DFT results

formula, symmetry, system, theory, remark, result
pyrochlore O7Pt2Y2, -, -, r2SCAN, -, electron Fröhlich parameter α_e 1.73; electron polaron binding energy 80 meV; m*_pol (electron) 1.7 m_e; Fröhlich polaron coupling constant for holes 2.03; binding energy of the hole polaron 94 meV; hole polaron effective mass 2.4 m_e
β-K2SO4-type caesium tetrachlorozincate, -, -, r²SCAN+rVV10, -, average Bader volume per Cs atom 37.9 Å3; average Bader volume per Zn atom 12.3 Å3; average Bader volume per Cl atom 34.0 Å3
Fe3Se8, R-3, -, r2SCAN, the magnetic order is undecided, net magnetic moment μ 0.28 μ_B/atom
Mg30O32SnZn, P4/mmm, -, r2SCAN, -, electron occupation of the 3d subshell per zinc atom 9.9; normalized first moment of the occupied Zn 3d projected density of states about the VBM -7.04 eV; electron occupation of the 5s subshell per tin atom 1.7; normalized first moment of the occupied Sn 5s projected density of states about the VBM -4.78 eV; electron occupation of the 5p subshell per tin atom 1.1; normalized first moment of the occupied Sn 5p projected density of states about the VBM -6.69 eV
Fe3Ge, Pm-3m, dilute Nb solute, r2SCAN, it replaces Fe, enthalpy of dissolution per solute atom at saturation 0.84 eV; change in volume on solute incorporation 7.8 Å³ per solute atom; magnetic moment of the solute atom -0.2 Bohr magnetons
CaF6InV, P312, -1.5% uniaxial deformation along [0001], HSEsol, -, minimum optical phonon frequency ω_min at the Γ point (imaginary modes negative) 54.14 cm⁻¹
As2GeO7, P-1, -, r²SCAN+rVV10, -, electron effective mass for density of states calculations 0.44 m_e; density of states effective mass of holes m_dh 6.60 m_e; minimum interband spacing to the next-higher band over near-edge electron states 0.57 eV; minimum directional electron effective mass 0.42 m_e; maximum directional electron effective mass 0.50 m_e; absolute CBM offset between spin channels 0.00 eV
Nb5Cu, Cmmm, -, r2SCAN, -, minimum optical phonon frequency ω_min at the Γ point (imaginary modes negative) 112.1 cm⁻¹
K4LiNa3Si8, P21/c, -, HSE06, -, theoretical bandgap 1.91 eV
BiO4Sc, Cmmm, "chlorine-on-oxygen substitution, 4g site at (0.31, 0, 0)", r²SCAN with HSE06 band edges, further charges may be stable, (+1/0) thermodynamic transition level above the valence band edge 1.74 eV; (+1/0) thermodynamic transition level below the conduction band edge 0.01 eV
CuGeYb, P63/mmc, -, r2SCAN, -, net magnetic moment μ 0.00 μ_B/atom
Ge4LuN7Sr, P63mc, -, r2SCAN, -, formation enthalpy -0.71 eV atom⁻¹
fcc Al(110)/orthorhombic BaSiN2(010) contact, -, -, r²SCAN+rVV10 with HSE06 band edges, this method failed a lab check: a barrier's change between two metals on one substrate, barrier height Φ_Bn 1.44 eV; barrier height Φ_Bp 2.70 eV
AlO6Pb2Ta, Fm-3m, pressure: 3 GPa, r2SCAN, -, minimum optical phonon frequency ω_min at the Γ point (imaginary modes negative) 44.70 cm⁻¹
C4H7LiO6, P21/c, -, HSE06, -, theoretical bandgap 4.51 eV
CdP4Si2Zn, I-4, free carriers (electrons), HSE06+SOC, -, maximum power factor per unit relaxation time (PF/τ) for Seebeck magnitudes ≥ 100 μV/K at room temperature 9.9 ×10¹⁰ W/(m K² s)